- α-Al2O3 (R-3c): r²SCAN unit cell volume (hexagonal axes, 30 atoms) 255.0 Å³, volume per atom 8.500 Å³
- Se1 Te2 Zn3 (Cc): Stillinger-Weber (force field) unit cell volume 634.5 Å³, number of atoms in the cell 24
- Li2Mo3Te7I6 (P3): r2SCAN+D4 volume of the conventional unit cell (18 atoms) 666.4 Å³
- As4 La1 Sr2 Ta1 (C2/m): MACE-MPA-0 (machine-learned potential) volume of the conventional unit cell 427.3 Å³, number of formula units Z 2
- NiAs-type NiTe (P6_3/mmc): r2SCAN+rVV10 cell volume V (Z = 2) 72.04 Å³
- Sb2 Sc2 Y1 Zr1 (I4mm): GGA-PBEsol unit cell volume (Z = 2) 278.3 Å³
- Ir3 Li3 Sc2 (P4/mmm): r²SCAN conventional cell volume 122.2 Å³, number of atoms in the cell 8
- Ag1 Al15 Ni2 Ti3 (Cm): SevenNet-0 (machine-learned potential) volume of the unit cell (42 atoms) 658.8 Å³